Calculated properties

Crystal  Symmetry  Functional  Result
MoS2  P6_3mc  r2SCAN+rVV10  volume of the unit cell (Z = 2) 106.8 Å³
Nb7B6C3  Cmmm  r²SCAN  volume of the unit cell (32 atoms) 337.6 Å³
Na2CdGeO4  I-42m  r²SCAN  volume of the unit cell 229.6 Å³; number of formula units Z 2; volume per atom 14.35 Å³
cubic perovskite AgNbO3  -  BLYP  volume of the unit cell 65.52 Å³; number of formula units Z 1; volume per atom 13.10 Å³
Zr8FeCoZn2  I4/mmm  PBEsol  volume of the unit cell (Z = 2) 447.3 Å³
simple cubic Bi  Pm-3m  PBEsol  volume of the unit cell (1 atom) 33.48 Å³
ordered Hg0.5Mg0.5Se  Pmmn  rev-vdW-DF2  volume of the unit cell (8 atoms) 217.6 Å³; volume per atom 27.20 Å³
ordered Cd0.5Hg0.5Se  P-4m2  r2SCAN+rVV10  volume of the unit cell 115.5 Å³; number of atoms in the cell 4